{"formula": "Al2LaCaSi2", "sg": "P-3m1, no. 164", "case": "point defect Hf_{Ca}, on 1 of 4 sublattice sites", "xc": "PET-OMAD-S (machine-learned potential)", "substitutional energy [eV]": 0.68}
{"formula": "Bi5InLa2", "sg": "Cmmm, no. 65", "case": "point defect Ag_{In}, on 1 of 4 sublattice sites", "xc": "PET-OMat-S (machine-learned potential)", "substitutional energy [eV]": 0.25}